DFT results

compound & space group & theory & result \\
\hline
Ga$_{2}$AlInO$_{6}$ (gallium aluminum indium oxide) & R3 & r2SCAN meta-GGA & cell volume (hexagonal axes) 300.2 Å³; number of atoms in the cell 30 \\
Mg4Nb2O9 & P-3c1 & r2SCAN meta-GGA & cell volume (Z = 2) 321.4 Å³ \\
Zr$_{2}$In intermetallic & P6$_{3}$/mmc & DFT-LDA & cell volume (Z = 2) 125.2 Å³ \\
Hf$_{3}$NiC (hafnium nickel carbide) & Cmcm & r2SCAN meta-GGA & cell volume 320.4 Å³; number of atoms in the cell 20; volume per atom 16.02 Å³ \\
Zn$_{3}$Hg$_{4}$STe$_{6}$ & Cm & PET-MAD-S 1.6 (machine-learned potential) & cell volume (28 atoms) 861.8 Å³; volume per atom 30.78 Å³ \\
SnTe$_{2}$ (tin telluride) & Pa$\bar{3}$ & DFT (PBEsol) & cell volume (12 atoms) 417.4 Å³ \\
hcp Ru & P6$_{3}$/mmc & r2SCAN meta-GGA & cell volume (2 atoms) 27.10 Å³ \\
La$_{4}$Au$_{3}$Ge (lanthanum gold germanide) & Pmm2 & r2SCAN meta-GGA & cell volume (Z = 1) 222.7 Å³ \\
PbNb$_{2}$CF$_{2}$ & P$\bar{3}$m1 & r²SCAN+rVV10 & cell volume (12 atoms) 185.3 Å³; volume per atom 15.44 Å³ \\
Co2AgCu & R-3m & r2SCAN meta-GGA & cell volume (hexagonal axes, Z = 3) 154.5 Å³; volume per atom 12.87 Å³ \\
ScTiInAl & I4/mmm & HSE06 hybrid DFT & cell volume (Z = 4) 311.3 Å³; volume per atom 19.46 Å³ \\
Zr$_{4}$N$_{3}$H & Pm$\bar{3}$m & r2SCAN meta-GGA & cell volume (Z = 1) 96.40 Å³ \\
TaCuGa2 & P4/mmm & r2SCAN meta-GGA & cell volume (Z = 1) 58.24 Å³ \\
In4BP4As & Imm2 & GFN1-xTB (tight binding) & cell volume (Z = 2) 472.0 Å³ \\
YSc$_{2}$ZrSb$_{2}$ (yttrium scandium zirconium antimonide) & I4mm & MACE-MPA-0 (machine-learned potential) & cell volume 290.3 Å³; number of atoms in the cell 12 \\
AlGa$_{2}$AsO$_{7}$ & Cm & SevenNet-0 (machine-learned potential) & cell volume (22 atoms) 257.3 Å³ \\
LaNi$_{2}$B$_{2}$C & I4/mmm & DFT (PBE) & cell volume (12 atoms) 141.2 Å³ \\
Sr$_{4}$In$_{2}$Ga intermetallic & R$\bar{3}$m & r2SCAN meta-GGA & cell volume (hexagonal axes) 779.1 Å³; number of atoms in the cell 21 \\
MgV3N & Pm-3m & r2SCAN meta-GGA & cell volume 64.05 Å³; number of formula units Z 1 \\
Zr$_{2}$Pt$_{2}$Se$_{5}$Te$_{3}$ & Pm & rev-vdW-DF2 & cell volume (12 atoms) 295.4 Å³ \\
stibnite-type Bi$_{2}$S$_{3}$ & - & HSE06+D3 & cell volume (20 atoms) 472.4 Å³ \\
Ca$_{2}$Cu$_{2}$PAs & P$\bar{6}$m2 & HSE06 hybrid DFT & cell volume (6 atoms) 116.1 Å³; volume per atom 19.36 Å³ \\
Na2PtCuAl4Ge2 & I4/mmm & DFT (PBEsol) & cell volume 357.4 Å³; number of formula units Z 2; volume per atom 17.87 Å³ \\
Ru$_{2}$Si$_{3}$ (ruthenium silicide) & Pbcn & HSE06 hybrid DFT & cell volume 538.8 Å³; number of atoms in the cell 40 \\